Calculated properties

monoclinic IrRhBa2O6 [C2/m, no. 12]
functional: r²SCAN
shortest Ir–O distance: 1.97 Å
shortest Rh–O distance: 2.03 Å
shortest Ba–O distance: 2.60 Å

orthorhombic Am2Cs5S4AtCl8 [Immm, no. 71]
functional: r2SCAN+rVV10
cell volume per atom: 33.9 Å3/atom

monoclinic FrNa2Be6B5O15 [C2, no. 5]
functional: r²SCAN
calculated minimum direct band gap: 4.93 eV
calculated SOC-corrected band gap: 4.93 eV
calculated min. direct gap (incl. SOC): 4.93 eV

orthorhombic Fe2CuSe3 [Pnma, no. 62]
functional: r²SCAN
bulk modulus: 58 GPa

Cu2MgSiSeS3 [Cm], Mg vacancy, in the growth that favours it most
functional: r2SCAN with HSE06 band edges
formation energy for EF in the middle of the band gap: 0.40 eV

Ga2AlSb3 [I-4m2]
functional: r2SCAN+rVV10
VB1–VB2 splitting: 0.00 eV

β-Y2NCl3 [C2/m, no. 12]
functional: r²SCAN
Y 4d orbital occupancy per atom: 1.5
VBM-referenced center of mass of the occupied Y 4d partial DOS: -2.69 eV
N 2p orbital occupancy per atom: 4.2
VBM-referenced center of mass of the occupied N 2p partial DOS: -1.01 eV
Cl 3p orbital occupancy per atom: 5.4
VBM-referenced center of mass of the occupied Cl 3p partial DOS: -3.36 eV

tetragonal TaBa2Se2S2 [I4/mmm, no. 139]
functional: r2SCAN+rVV10
Ba-site Vzz: 0.11 ×10²¹ V/m²
asymmetry parameter of the electric field gradient at Ba: 0.00
abs(CQ) for Ba: 0.620 MHz
maximum barium nuclear quadrupole resonance (NQR) frequency: 0.310 MHz
Ta-site Vzz: 11.2 ×10²¹ V/m²
asymmetry parameter of the electric field gradient at Ta: 0.00

hexagonal Al4Zn6Sr [P-6m2, no. 187]
functional: r²SCAN
DOS at EF: 0.28 per eV per atom

tetragonal Bi2Sc2BaO [P4/mmm, no. 123]
functional: r2SCAN+rVV10
DOS at EF: 0.15 per eV per atom

orthorhombic PbTi2 [Cmcm, no. 63]
functional: PBEsol
electronic DOS in a window of about ±0.2 eV centered on the Fermi energy: 1.172 states/eV per atom

tetragonal hafnium(IV) silicate (HfSiO4) [I41/amd, no. 141], Mo on the Si site
functional: r2SCAN with HSE06 band edges
(-1/-3) thermodynamic transition level above the valence band edge: 6.36 eV
(-1/-3) thermodynamic transition level below the conduction band edge: 0.88 eV
(-3/-4) thermodynamic transition level above the valence band edge: 6.63 eV
(-3/-4) thermodynamic transition level below the conduction band edge: 0.61 eV

TiWRe [P4mm], (110) surface
functional: r²SCAN
workfunction: 4.73 eV

cubic Mo2Ca3Si3O12 [Ia-3d, no. 230]
functional: r2SCAN+U
abs(CQ) for Mo: 1.32 MHz
maximum molybdenum nuclear quadrupole resonance (NQR) frequency: 0.396 MHz
Si-site Vzz: -1.60 ×10²¹ V/m²
asymmetry parameter of the electric field gradient at Si: 0.00
O-site Vzz: 6.45 ×10²¹ V/m²
asymmetry parameter of the electric field gradient at O: 0.54

orthorhombic ScAsS3 [Pnma, no. 62], As vacancy defect, at the defect's most favorable μ limit
functional: r2SCAN+rVV10 with HSE06 band edges
formation energy E_f of the defect with charge +1 for a Fermi level at the top of the valence band: 0.38 eV
formation energy E_f of the defect with charge -1 for a Fermi level at the top of the valence band: 2.15 eV
formation energy E_f of the defect with charge -3 for a Fermi level at the top of the valence band: 4.79 eV

tetragonal InAuNi2 [P4/mmm, no. 123]
functional: r²SCAN
(ρλ)_max (worst transport axis): 25.3 ×10⁻¹⁶ Ω m²